Calculated properties

According to DFT-r2SCAN, FeBON (P4/nmm, no. 129) has a total magnetic moment per atom of 0.0 μB per atom.
At the rVV10 level, C10H22MnN4O16P4 (P-1, no. 2) (at 5 GPa) shows a total magnetic moment per atom of 0.1 μB per atom.
According to PBEsol+SOC, MoSSe (P21/m) (on the lattice of SnSSe) has a total magnetic moment per atom of 0.1 μB per atom.
At the DFT-r2SCAN level, Zn16MnSc2 (R3m, no. 160) shows a total magnetic moment per atom of 0.0 μB per atom.
At the DFT-r2SCAN level, EuBN2 (R-3c, no. 167) shows a total magnetic moment per atom of 1.5 μB per atom.
At the r2SCAN+rVV10 level, TiFeTe2 (Pmna, no. 53) shows a total magnetic moment per atom of 0.0 μB per atom.
At the DFT-r2SCAN level, Y5N (R-3m) shows a total magnetic moment per atom of 0.1 μB per atom.
At the DFT-PBEsol level, GaCuDy2 (P4/mmm, no. 123) (-2.25% [001] uniaxial strain, lateral dimensions fixed) (remark: not the ground state) shows a total magnetic moment per atom of 2.4 μB per atom.
According to r2SCAN+rVV10, Ti3Te4 (C2/m, no. 12) has a total magnetic moment per atom of 0.0 μB per atom.
According to DFT (LDA), PdNi2Pt4Fe (Pm, no. 6) (with the lattice vectors of FeCo4Ni2Pd) has a total magnetic moment per atom of 0.6 μB per atom.
At the HISS level, Co4VHf3 (P4/mmm, no. 123) (+1% isotropic strain within the (001) plane) shows a total magnetic moment per atom of 0.6 μB per atom.
According to HSE06+D3, Bi7PbO8Cl8 (I4mm, no. 107) has a total magnetic moment per atom of 0.0 μB per atom.